DFT results

Compound	Symmetry	Theory	Remark	Result
Zn5MnPt6	Immm	DFT-HSE06	not the ground state	unit cell volume 346.5 Å³; number of atoms in the cell 24
TiAt2O7	Cmcm, no. 63	DFT-r2SCAN	-	volume of the unit cell 579.2 Å³; number of atoms in the cell 40
B3AlNP3	Amm2	DFT-HSE06	-	volume of the conventional unit cell (16 atoms) 186.4 Å³; volume per atom 11.65 Å³
Ga2GeS	R-3m	DFT-r2SCAN	-	cell volume V (hexagonal axes, 12 atoms) 219.6 Å³
CsRb2TaO8	I-42m, no. 121	MACE-MPA-0 (machine-learned potential)	-	cell volume (24 atoms) 442.8 Å³
KPt6TlB2	P6/mmm, no. 191	DFT-r2SCAN	-	unit cell volume 155.7 Å³; number of formula units Z 1
Gd2MoO6	I-42m, no. 121	DFT-r2SCAN	-	unit cell volume 265.5 Å³; number of formula units Z 2
WMoIrCu	Pmmm, no. 47	HSE12	-	conventional cell volume 56.53 Å³; number of atoms in the cell 4; volume per atom 14.13 Å³
Ta5W	P4/mmm	DFT-PBEsol	-	volume of the unit cell (6 atoms) 103.7 Å³
CaMoF6	Fm-3m, no. 225	OFR2	-	volume of the unit cell 587.3 Å³; number of formula units Z 4; volume per atom 18.35 Å³
Cs2Se	Fm-3m, no. 225	DFT-PBE	-	volume of the unit cell 615.4 Å³; number of formula units Z 4
SbB3N4	Pmm2, no. 25	GFN1-xTB (tight binding)	-	cell volume 106.9 Å³; number of atoms in the cell 8; volume per atom 13.36 Å³
Hf4ZrSe8Te2	P3m1, no. 156	rev-vdW-DF2	-	volume of the unit cell 388.1 Å³; number of atoms in the cell 15
Tl2MoSCl5	I4mm, no. 107	r²SCAN+U+rVV10	-	volume of the unit cell 459.7 Å³; number of atoms in the cell 18
alpha-WO3	P4/ncc, no. 130	MACE-MPA-0 (machine-learned potential)	-	unit cell volume (16 atoms) 229.8 Å³; volume per atom 14.36 Å³
Nb2W2RuC5	P3m1	DFT-r2SCAN	-	cell volume (Z = 1) 107.3 Å³; volume per atom 10.73 Å³
Ag2TaNbO6	C2/c	DFT-PBE	-	unit cell volume 585.5 Å³; number of atoms in the cell 40
CsTlSe	C2/m	r²SCAN+rVV10	-	volume of the unit cell (12 atoms) 443.5 Å³
Mn6Ru2Zn	I4/mmm, no. 139	DFT-r2SCAN	-	unit cell volume (18 atoms) 249.7 Å³
zinc-blende SiGe	-	PET-OMAD-S (machine-learned potential)	-	cell volume V (8 atoms) 169.6 Å³; volume per atom 21.20 Å³
PbSi2N4	Pm	DFT-PBEsol	-	unit cell volume 170.3 Å³; number of formula units Z 2
BaAc2H8	Immm, no. 71	DFT-r2SCAN	-	unit-cell volume 315.7 Å³; number of formula units Z 2
Y6Al2BC	Fm-3m, no. 225	DFT-r2SCAN	-	unit cell volume 972.0 Å³; number of formula units Z 4
KRbMg2Ag2Te4	C222, no. 21	DFT-HSE06	-	unit-cell volume 640.2 Å³; number of formula units Z 2